First-principles data

B2 CsCl by RPBE → bulk modulus B_0 10 GPa; vs measured: bulk modulus 17.12 GPa (CsCl structure, Murnaghan fit to 45 kbar, piston displacement compression)
Ni2PdSn4 (R-3m) by DFT (r2SCAN) → bulk modulus B_0 111 GPa
Cu7Si (Fm-3m) by DFT (r2SCAN) → bulk modulus B_0 167 GPa
Cs2Ag2ZrTe4 (C222) by r²SCAN+rVV10 → bulk modulus B_0 23 GPa
SnTeS4 (P2/m) by PET-OMAD-S+D3(BJ) (machine-learned potential) → bulk modulus B_0 39 GPa
Y2ThRu (Pnma) by DFT (r2SCAN) → bulk modulus B_0 61 GPa
Rh2IrInB (P4/mmm) by DFT (r2SCAN) → bulk modulus B_0 228 GPa
Ag2GaSe2S (Cc) by DFT (r2SCAN) → bulk modulus B_0 59 GPa